First-principles data

Task: estimate the DFT-r2SCAN result for rhombohedral La-Pd-Pt compound La3Pd2Pt7 in R-3m, #166.
Answer: number of electrons in occupied 5d states per La atom 2.1, occupied La 5d band centre relative to EF -3.37 eV, number of electrons in occupied 4f states per La atom 0.2, occupied La 4f band centre relative to EF -2.53 eV, number of electrons in occupied 4d states per Pd atom 9.3 and occupied Pd 4d band centre relative to EF -2.80 eV

Task: estimate the DFT-r2SCAN result for Y2AuGe2 in C2/m.
Answer: total DOS at the Fermi energy calculated with SOC 0.49 per eV per atom